Calculated properties

1. Ti2InN2 (P4/nmm, tetragonal): DFT (r2SCAN) volume of the unit cell (10 atoms) 130.8 Å³
2. LiSbSe2 (P3m1): DFT (PBE) volume of the unit cell (Z = 1) 119.6 Å³
3. Pd2Ni2TiZrHfAs4 (Pm, monoclinic): DFT (r2SCAN) volume of the unit cell 182.4 Å³, number of atoms in the cell 11, volume per atom 16.58 Å³
4. hexagonal tungsten carbide (P-6m2, hexagonal): DFT-LDA volume of the unit cell (Z = 1) 20.26 Å³
5. NbAlInSe5 (P1, triclinic): r2SCAN+rVV10 volume of the unit cell 802.2 Å³, number of formula units Z 4
6. La3CSb (P63/mmc): DFT (PBEsol) volume of the unit cell 258.6 Å³, number of formula units Z 2
7. FeY5 (C2/m, monoclinic): DFT (r2SCAN) volume of the unit cell 352.1 Å³, number of atoms in the cell 12, volume per atom 29.34 Å³
8. TiHfN2Cl2 (P21/m, monoclinic): r2SCAN+rVV10 volume of the unit cell 190.9 Å³, number of formula units Z 2
9. Zn4CdS2Se3 (Imm2, orthorhombic): DFT (PBEsol) volume of the unit cell (20 atoms) 442.0 Å³
10. AlIn3NSb3 (Cm, monoclinic): DFT (r2SCAN) volume of the unit cell (Z = 2) 404.6 Å³
11. double perovskite ReSr2LiO6 (I4/m, tetragonal): DFT (r2SCAN) volume of the unit cell (Z = 2) 243.4 Å³
12. V3MoTi4C4 (R3m, rhombohedral): PET-OMAD-S (machine-learned potential) volume of the unit cell (hexagonal axes, 36 atoms) 429.8 Å³
13. In4Pt3 (R-3m, rhombohedral): DFT (r2SCAN) volume of the unit cell (hexagonal axes) 442.7 Å³, number of formula units Z 3
14. ZnRhSc (I4mm, tetragonal): DFT (r2SCAN) volume of the unit cell 95.52 Å³, number of formula units Z 2
15. Mg2HgS2Se (R3m, rhombohedral): DFT-LDA volume of the unit cell (hexagonal axes) 438.1 Å³, number of formula units Z 3, volume per atom 24.34 Å³
16. ZnCd2SSe2 (Cmc21, orthorhombic): DFT (r2SCAN) volume of the unit cell 609.9 Å³, number of formula units Z 4
17. Nb2AsP (Pc, monoclinic): hybrid DFT (HSE06) volume of the unit cell 131.5 Å³, number of formula units Z 2, volume per atom 16.44 Å³
18. Al2FeTa6 (P-62m, hexagonal): MS-B86bl volume of the unit cell (Z = 1) 148.9 Å³
19. Au (I4/mmm): DFT (PBEsol) volume of the unit cell 34.32 Å³, number of atoms in the cell 2, volume per atom 17.16 Å³
20. palladium monogermanide (Pmma, orthorhombic): PET-OMat-S (machine-learned potential) (remark: doubtful: it relaxed to a cell whose proportions differ from the given one's by over 8%) volume of the unit cell (4 atoms) 72.00 Å³
21. SnTi3O8 (Immm, orthorhombic): B3LYP volume of the unit cell (24 atoms) 264.0 Å³
22. trigonal selenium (P3221, trigonal): DFT (PBE) volume of the unit cell (3 atoms) 88.02 Å³
23. NiSmB4 (Cmmm, orthorhombic): DFT (r2SCAN) volume of the unit cell (Z = 4) 240.5 Å³
24. Al3NP2 (P3m1): SCAN volume of the unit cell 100.7 Å³, number of atoms in the cell 6
25. Si3GeC4 (P-43m, cubic): PET-OMAD-S+D3(BJ) (machine-learned potential) volume of the unit cell 84.18 Å³, number of formula units Z 1
26. InZnGe3 (Cm, monoclinic): PET-OMAD-S (machine-learned potential) volume of the unit cell 204.8 Å³, number of atoms in the cell 10
27. ZrNiGe (Pnma): hybrid DFT (HSE06) volume of the unit cell 185.6 Å³, number of formula units Z 4
28. BiCa4S2Br (I4/mmm, tetragonal): rVV10 volume of the unit cell 441.6 Å³, number of formula units Z 2
29. Al2Ru3 (P-6m2, hexagonal): DFT (PBEsol) volume of the unit cell (5 atoms) 76.14 Å³, volume per atom 15.23 Å³
30. Si2SbTe2Se (Pm, monoclinic): optB88-vdW volume of the unit cell (12 atoms) 345.8 Å³
31. MoW2TaP4 (Pmm2, orthorhombic): DFT (r2SCAN) volume of the unit cell (8 atoms) 118.0 Å³
32. MnP-type zirconium monotelluride (Pnma, orthorhombic): optB86b-vdW volume of the unit cell 194.7 Å³, number of formula units Z 4